DFT results

When Sc2CuZn (space group Fm-3m) is calculated with r²SCAN, the energy above the hull (EAH) is 11 meV/atom, the cohesive energy Ec is 3.68 eV per atom, the density of states at the Fermi level is 0.69 per eV per atom, the bare linear specific-heat coefficient γb is 6.48 mJ/(mol K²) and the mass per unit volume is 5.12 g/cm³.
When Y5Mg4 (space group P63/mcm) is calculated with r²SCAN, the energy above the hull (EAH) is 97 meV/atom, the cohesive energy Ec is 3.05 eV per atom, the density of states at the Fermi level is 1.17 per eV per atom, the bare linear specific-heat coefficient γb is 24.84 mJ/(mol K²) and the mass per unit volume is 3.44 g/cm³.
We ran r²SCAN on Cs2 F6 La1 (space group P-62m) and found that its energy above the hull (EAH) is 65 meV/atom, its cohesive energy Ec is 4.45 eV per atom, its density of states at the Fermi level is 1.09 per eV per atom, its bare linear specific-heat coefficient γb is 23.04 mJ/(mol K²) and its mass per unit volume is 4.81 g/cm³.
We ran r²SCAN on Mg5 Rb2 Tl3 (space group I4/mmm) and found that its energy above the hull (EAH) is 0.0 meV/atom, its cohesive energy Ec is 1.73 eV per atom, its density of states at the Fermi level is 0.51 per eV per atom, its bare linear specific-heat coefficient γb is 12.0 mJ/(mol K²), its mass per unit volume is 4.86 g/cm³ and its ΔHf (incl. SOC) is -0.134 eV per atom.
We ran r²SCAN on As4 Pd1 Sn5 (space group I4/mmm) and found that its energy above the hull (EAH) is 90 meV/atom, its cohesive energy Ec is 3.26 eV per atom, its density of states at the Fermi level is 0.42 per eV per atom, its bare linear specific-heat coefficient γb is 9.9 mJ/(mol K²), its mass per unit volume is 7.22 g/cm³ and its ΔHf (incl. SOC) is -0.068 eV per atom.
We ran r²SCAN on B12 Ca1 Sc1 (space group P4/mmm) and found that its energy above the hull (EAH) is 70 meV/atom, its cohesive energy Ec is 6.11 eV per atom, its density of states at the Fermi level is 0.10 per eV per atom, its bare linear specific-heat coefficient γb is 3.2 mJ/(mol K²) and its mass per unit volume is 2.60 g/cm³.
When Al5 Au3 Zr2 (space group Cmc21) is calculated with r²SCAN, the energy above the hull (EAH) is 18 meV/atom, the cohesive energy Ec is 4.55 eV per atom, the density of states at the Fermi level is 0.26 per eV per atom, the bare linear specific-heat coefficient γb is 6.2 mJ/(mol K²), the mass per unit volume is 8.56 g/cm³ and the ΔHf (incl. SOC) is -0.623 eV per atom.
We ran r²SCAN on LaAu8Zn4 (space group I4/mmm) and found that its energy above the hull (EAH) is 3 meV/atom, its cohesive energy Ec is 3.26 eV per atom, its density of states at the Fermi level is 0.32 per eV per atom, its bare linear specific-heat coefficient γb is 9.8 mJ/(mol K²), its mass per unit volume is 14.2 g/cm³ and its ΔHf (incl. SOC) is -0.401 eV per atom.
We ran r²SCAN on Al3 Cu1 Hf3 Ni2 (space group P-62m) and found that its energy above the hull (EAH) is 34 meV/atom, its cohesive energy Ec is 5.36 eV per atom, its density of states at the Fermi level is 0.37 per eV per atom, its bare linear specific-heat coefficient γb is 7.83 mJ/(mol K²), its mass per unit volume is 9.39 g/cm³ and its ΔHf (incl. SOC) is -0.578 eV per atom.
When Ca1 Pd2 Sb2 (space group P4/nmm) is calculated with r²SCAN, the energy above the hull (EAH) is 29 meV/atom, the cohesive energy Ec is 3.83 eV per atom, the density of states at the Fermi level is 0.42 per eV per atom, the bare linear specific-heat coefficient γb is 4.90 mJ/(mol K²), the mass per unit volume is 7.29 g/cm³ and the ΔHf (incl. SOC) is -0.745 eV per atom.
When Ca1 Sc1 Se2 (space group R-3m) is calculated with r²SCAN, the energy above the hull (EAH) is 50 meV/atom, the cohesive energy Ec is 4.82 eV per atom, the density of states at the Fermi level is 0.48 per eV per atom, the bare linear specific-heat coefficient γb is 4.52 mJ/(mol K²) and the mass per unit volume is 4.43 g/cm³.
We ran r²SCAN on C2 S1 Sc4 Te1 (space group P-6m2) and found that its energy above the hull (EAH) is 7 meV/atom, its cohesive energy Ec is 5.85 eV per atom, its density of states at the Fermi level is 0.18 per eV per atom, its bare linear specific-heat coefficient γb is 3.36 mJ/(mol K²), its mass per unit volume is 4.51 g/cm³ and its ΔHf (incl. SOC) is -1.279 eV per atom.
When NiRh9Pt2 (space group P4/mmm) is calculated with r²SCAN, the energy above the hull (EAH) is 33 meV/atom, the cohesive energy Ec is 5.41 eV per atom, the density of states at the Fermi level is 1.22 per eV per atom, the bare linear specific-heat coefficient γb is 34.3 mJ/(mol K²), the mass per unit volume is 13.79 g/cm³ and the ΔHf (incl. SOC) is -0.002 eV per atom.
When O12 Ta2 Y5 (space group C2/m) is calculated with r²SCAN, the energy above the hull (EAH) is 37 meV/atom, the cohesive energy Ec is 7.35 eV per atom, the density of states at the Fermi level is 0.06 per eV per atom, the bare linear specific-heat coefficient γb is 2.9 mJ/(mol K²), the mass per unit volume is 6.51 g/cm³ and the ΔHf (incl. SOC) is -3.628 eV per atom.
We ran r²SCAN on Co1 Ga8 Gd2 (space group P4/mmm) and found that its energy above the hull (EAH) is 23 meV/atom, its cohesive energy Ec is 3.69 eV per atom, its density of states at the Fermi level is 0.35 per eV per atom, its bare linear specific-heat coefficient γb is 9.0 mJ/(mol K²) and its mass per unit volume is 7.84 g/cm³.
We ran r²SCAN+rVV10 on Au5 Bi2 Sb2 (space group C2/m) and found that its energy above the hull (EAH) is 89 meV/atom, its cohesive energy Ec is 3.24 eV per atom, its density of states at the Fermi level is 0.36 per eV per atom, its bare linear specific-heat coefficient γb is 7.56 mJ/(mol K²), its mass per unit volume is 12.5 g/cm³ and its ΔHf (incl. SOC) is 0.089 eV per atom.
When Ag1 Ca6 In5 (space group P2/m) is calculated with r²SCAN, the energy above the hull (EAH) is 12 meV/atom, the cohesive energy Ec is 2.81 eV per atom, the density of states at the Fermi level is 0.52 per eV per atom, the bare linear specific-heat coefficient γb is 14.8 mJ/(mol K²) and the mass per unit volume is 4.60 g/cm³.
When Mn1 Pt1 Zn2 (space group Pmmn) is calculated with r²SCAN, the energy above the hull (EAH) is 0.0 meV/atom, the cohesive energy Ec is 3.46 eV per atom, the density of states at the Fermi level is 0.28 per eV per atom, the bare linear specific-heat coefficient γb is 2.64 mJ/(mol K²), the mass per unit volume is 11.14 g/cm³ and the ΔHf (incl. SOC) is -0.481 eV per atom.
When As1 Ba2 Bi3 Pd4 (space group P-4m2) is calculated with r²SCAN+rVV10, the energy above the hull (EAH) is 36 meV/atom, the cohesive energy Ec is 4.00 eV per atom, the density of states at the Fermi level is 0.54 per eV per atom, the bare linear specific-heat coefficient γb is 12.8 mJ/(mol K²), the mass per unit volume is 9.37 g/cm³ and the ΔHf (incl. SOC) is -0.685 eV per atom.
When Cu1 Hg3 S4 (space group Pmn21) is calculated with r²SCAN, the energy above the hull (EAH) is 63 meV/atom, the cohesive energy Ec is 2.33 eV per atom, the density of states at the Fermi level is 0.44 per eV per atom, the bare linear specific-heat coefficient γb is 8.24 mJ/(mol K²), the mass per unit volume is 7.03 g/cm³ and the ΔHf (incl. SOC) is -0.204 eV per atom.
We ran r²SCAN on Ga1 Pd2 Zr1 (space group P63/mmc) and found that its energy above the hull (EAH) is 15 meV/atom, its cohesive energy Ec is 4.97 eV per atom, its density of states at the Fermi level is 0.63 per eV per atom, its bare linear specific-heat coefficient γb is 5.92 mJ/(mol K²) and its mass per unit volume is 9.10 g/cm³.
When B6 Cr9 Fe1 (space group I4/m) is calculated with r²SCAN, the energy above the hull (EAH) is 42 meV/atom, the cohesive energy Ec is 4.85 eV per atom, the density of states at the Fermi level is 0.58 per eV per atom, the bare linear specific-heat coefficient γb is 21.9 mJ/(mol K²) and the mass per unit volume is 6.71 g/cm³.
When Ba1 Pd4 Si2 Sr1 (space group P-6m2) is calculated with r²SCAN, the energy above the hull (EAH) is 66 meV/atom, the cohesive energy Ec is 4.42 eV per atom, the density of states at the Fermi level is 0.49 per eV per atom, the bare linear specific-heat coefficient γb is 9.28 mJ/(mol K²) and the mass per unit volume is 6.71 g/cm³.
When Ca3 In3 Pt1 Si2 (space group P-62m) is calculated with r²SCAN, the energy above the hull (EAH) is 83 meV/atom, the cohesive energy Ec is 3.84 eV per atom, the density of states at the Fermi level is 0.26 per eV per atom, the bare linear specific-heat coefficient γb is 5.58 mJ/(mol K²), the mass per unit volume is 5.87 g/cm³ and the ΔHf (incl. SOC) is -0.671 eV per atom.